Simulation summary

Sr2Ag3AuAl4 (P-4m2) | r2SCAN | minimum silver–aluminum bond distance d_min: 2.60 angstrom | minimum gold–aluminum bond distance d_min: 2.60 angstrom | minimum strontium–silver bond distance d_min: 3.42 angstrom
YGe3(010) deposited on AlSb(100) | r²SCAN+rVV10 | minimum interfacial distance: 2.62 angstrom | interfacial dipole shift: -1.74 eV
ZrPtPdMg (F-43m) | HSE06 | C44: 56.63 GPa | polycrystalline Poisson's ratio ν (Hill average): 0.377 | polycrystalline longitudinal sound velocity: 4.429 km s⁻¹ | speed of sound (shear waves, polycrystal): 1.967 km s⁻¹ | Debye temperature from elastic wave velocities: 255.9 K
LiZrIn6 (P4/mmm) | PBEsol | atomic volume: 21.8 Å³/atom
Y3Ru2Au (P4/mmm) | r2SCAN | bulk modulus: 108 GPa
Pt(111) deposited on YCuS2(100) | r²SCAN+rVV10 | minimum interfacial distance: 2.26 angstrom | interfacial dipole shift: 1.22 eV
NbPt5Cu (P4/mmm) | r2SCAN | Nb 4d PDOS per atom integrated over occupied states: 4.1 | normalized first moment of the occupied Nb 4d projected density of states about E_F: -3.71 eV | Pt 5d PDOS per atom integrated over occupied states: 8.9 | normalized first moment of the occupied Pt 5d projected density of states about E_F: -3.46 eV | Cu 3d PDOS per atom integrated over occupied states: 9.6 | normalized first moment of the occupied Cu 3d projected density of states about E_F: -2.65 eV
MgBe2P2 (P-3m1) | r2SCAN | vibrational free energy at 50 K: 62 meV atom⁻¹ | vibrational free energy at 100 K: 61 meV atom⁻¹ | vibrational free energy at 200 K: 53 meV atom⁻¹ | vibrational free energy at 298 K: 38 meV atom⁻¹ | vibrational free energy at 600 K: -46 meV atom⁻¹ | vibrational free energy at 1000 K: -214 meV atom⁻¹
Rb4NaNp3S8 (R-3m) | r²SCAN+rVV10 | total spin moment (SOC included): 9.60 μB per formula unit
CaFeO3 (Imma) | r²SCAN+U | Fe 3d PDOS per atom integrated over occupied states: 5.6 | normalized first moment of the occupied Fe 3d projected density of states about E_F: -6.19 eV | O 2p PDOS per atom integrated over occupied states: 5.1 | normalized first moment of the occupied O 2p projected density of states about E_F: -2.90 eV
Ca2Pt3Ge5 (Cmc2_1) | r2SCAN | Ca 3d projected DOS at the Fermi level (states/eV per Ca atom): 0.20 | Pt 5d projected DOS at the Fermi level (states/eV per Pt atom): 0.18 | Ge 4s projected DOS at the Fermi level (states/eV per Ge atom): 0.052 | Ge 4p projected DOS at the Fermi level (states/eV per Ge atom): 0.27
(31-1) Na6ZnSn2 surface (C2/m), top layer Sn, then Na | r2SCAN | mean in-plane tensile surface stress: -0.1 N/m
Li8Cd3 (R-3m) | isotropic Eliashberg theory in r²SCAN | superconducting transition temperature from isotropic Eliashberg theory: 1.6 K
Si2Se3S (Cm), N on S's site, in the growth that favours it most | r²SCAN+rVV10 with HSE06 band edges (remark: further charges may be stable) | defect formation energy of the 0 charge state for E_F at the valence band edge: 2.46 eV | defect formation energy of the -1 charge state for E_F at the valence band edge: 3.73 eV
α-TeVO4 (P21/c), (001) surface, 18.1 Å film | r2SCAN | maximum site-projected spin moment: 0.848 μB
La2Au4ZnAl3 (P-4m2) | r2SCAN | reflectance at 450 nm: 53 % | reflectance at 550 nm: 56 % | reflectance at 633 nm: 55 % | reflectance at 650 nm: 58 %